Task: estimate the MACE-MPA-0 (machine-learned potential) result for LaAuSe<sub>2</sub> (C2/m).
Answer: volume of the conventional unit cell (Z = 2) 254.2 Å³ and volume per atom 31.78 Å³